Simulation summary

At the r2SCAN meta-GGA level, Rb₂KHoF₆ (P2₁/c) shows a shear elastic modulus of 13.3 GPa, a modulus of elasticity in tension of 35.5 GPa, a Poisson's ratio σ of 0.33, a mass density of 4.14 g/cm³, a bulk modulus B of 34.9 GPa and a universal elastic anisotropy (A_U) of 0.45.

At the r2SCAN+rVV10 level, SnSb₂ (P3̄m1) shows a shear elastic modulus of 30 GPa and a modulus of elasticity in tension of 77 GPa.

At the r2SCAN meta-GGA level, Tb2Zr2O7 (Fd-3m) shows a shear elastic modulus of 98.3 GPa and a modulus of elasticity in tension of 250 GPa.

At the r2SCAN meta-GGA level, Nb₅Mn₃ (P4/mmm) shows a shear elastic modulus of 82.6 GPa, a modulus of elasticity in tension of 220 GPa, a Poisson's ratio σ of 0.33, a mass density of 8.57 g/cm³, a bulk modulus B of 215 GPa and a universal elastic anisotropy (A_U) of 0.33.

According to r2SCAN meta-GGA, La₂MoCrC₃ (Cm) has a shear elastic modulus of 61.3 GPa, a modulus of elasticity in tension of 156 GPa, a Poisson's ratio σ of 0.28, a mass density of 6.88 g/cm³, a bulk modulus B of 114 GPa and a universal elastic anisotropy (A_U) of 0.94.

According to r2SCAN meta-GGA, Ti₂RuRh (P4/mmm) has a shear elastic modulus of 81.0 GPa, a modulus of elasticity in tension of 216 GPa, a Poisson's ratio σ of 0.33, a mass density of 8.55 g/cm³, a bulk modulus B of 218 GPa and a universal elastic anisotropy (A_U) of 0.03.

At the r2SCAN meta-GGA level, MgNb₂Pd₉ (P4/mmm) shows a shear elastic modulus of 84.9 GPa, a modulus of elasticity in tension of 221 GPa, a Poisson's ratio σ of 0.30, a mass density of 10.6 g/cm³, a bulk modulus B of 184 GPa and a universal elastic anisotropy (A_U) of 0.36.

At the r2SCAN meta-GGA level, V₃Mn₄Ge (Pmmm) shows a shear elastic modulus of 76.3 GPa, a modulus of elasticity in tension of 184 GPa, a Poisson's ratio σ of 0.20, a mass density of 6.72 g/cm³, a bulk modulus B of 104 GPa and a universal elastic anisotropy (A_U) of 0.46.

At the r2SCAN+rVV10 level, BiICl2 (C2/m) shows a shear elastic modulus of 5 GPa and a modulus of elasticity in tension of 14 GPa.

At the r2SCAN meta-GGA level, AgAlSnTe4 (I-4) shows a shear elastic modulus of 14 GPa and a modulus of elasticity in tension of 37 GPa.

According to r2SCAN meta-GGA, RuCu3Al4 (P4/mmm) has a shear elastic modulus of 63.3 GPa, a modulus of elasticity in tension of 167 GPa, a Poisson's ratio σ of 0.32, a mass density of 6.40 g/cm³, a bulk modulus B of 156 GPa and a universal elastic anisotropy (A_U) of 3.2.

At the r2SCAN meta-GGA level, rippite (KNbSi₂O₇) shows a shear elastic modulus of 59.0 GPa, a modulus of elasticity in tension of 150 GPa, a Poisson's ratio σ of 0.27, a mass density of 3.19 g/cm³, a bulk modulus B of 94.4 GPa and a universal elastic anisotropy (A_U) of 0.81.

At the r2SCAN+rVV10 level, BaTm₂Te₄ (Pnma) shows a shear elastic modulus of 24.9 GPa, a modulus of elasticity in tension of 63.3 GPa, a Poisson's ratio σ of 0.27, a mass density of 6.83 g/cm³, a bulk modulus B of 46.3 GPa and a universal elastic anisotropy (A_U) of 0.10.

At the r2SCAN+rVV10 level, Y₃Se₄ (C2/m) shows a shear elastic modulus of 35 GPa and a modulus of elasticity in tension of 86 GPa.

According to r2SCAN+rVV10, AgAl2AsSe2 (I-4m2) has a shear elastic modulus of 22 GPa and a modulus of elasticity in tension of 60 GPa.

According to r2SCAN meta-GGA, LaCo₆Si₆ (P6/mmm) has a shear elastic modulus of 107 GPa, a modulus of elasticity in tension of 269 GPa, a Poisson's ratio σ of 0.26, a mass density of 6.71 g/cm³, a bulk modulus B of 182 GPa and a universal elastic anisotropy (A_U) of 0.46.

According to r2SCAN meta-GGA, Ca₂MgPt₂Al₃ (Cm) has a shear elastic modulus of 36.9 GPa, a modulus of elasticity in tension of 92.5 GPa, a Poisson's ratio σ of 0.25, a mass density of 5.81 g/cm³, a bulk modulus B of 58.9 GPa and a universal elastic anisotropy (A_U) of 0.76.

At the r2SCAN meta-GGA level, CaAlSiH (P3m1) shows a shear elastic modulus of 42.7 GPa, a modulus of elasticity in tension of 103 GPa, a Poisson's ratio σ of 0.21, a mass density of 2.29 g/cm³, a bulk modulus B of 52.4 GPa and a universal elastic anisotropy (A_U) of 0.94.

According to r2SCAN meta-GGA, Sr₂RhIr₃Ge₄ (P4̄m2) has a shear elastic modulus of 45.3 GPa, a modulus of elasticity in tension of 122 GPa, a Poisson's ratio σ of 0.35, a mass density of 10.1 g/cm³, a bulk modulus B of 132 GPa and a universal elastic anisotropy (A_U) of 0.21.

At the r2SCAN+D4 level, tetradymite-type Sb2Te2Se (R-3m) shows a shear elastic modulus of 18 GPa and a modulus of elasticity in tension of 45 GPa.

At the r2SCAN+rVV10 level, ThSe2Cl2 (C2/m) shows a shear elastic modulus of 10.4 GPa, a modulus of elasticity in tension of 26.9 GPa, a Poisson's ratio σ of 0.29, a mass density of 5.21 g/cm³, a bulk modulus B of 18.4 GPa and a universal elastic anisotropy (A_U) of 0.91.

According to r2SCAN meta-GGA, Mn₃Ni₂₄Sn₅ (Pm3̄m) has a shear elastic modulus of 84 GPa and a modulus of elasticity in tension of 219 GPa.

At the r2SCAN+U level, BaMnF5 (P212121) shows a shear elastic modulus of 21.7 GPa, a modulus of elasticity in tension of 56.5 GPa, a Poisson's ratio σ of 0.30, a mass density of 4.79 g/cm³, a bulk modulus B of 44.3 GPa and a universal elastic anisotropy (A_U) of 1.4.

At the r2SCAN meta-GGA level, Ta₅Sn₂Si (I4/mcm) shows a shear elastic modulus of 97.0 GPa, a modulus of elasticity in tension of 249 GPa, a Poisson's ratio σ of 0.28, a mass density of 13.6 g/cm³, a bulk modulus B of 192 GPa and a universal elastic anisotropy (A_U) of 0.22.